{"formula": "AuClCs2", "sg": "Cmcm", "xc": "DFT (r2SCAN)", "computed bandgap [eV]": 0.96}
{"formula": "BiIn2LaTe4", "sg": "P2/m", "case": "+3.6% biaxial strain in the (001) plane", "xc": "WC", "computed bandgap [eV]": 0.00}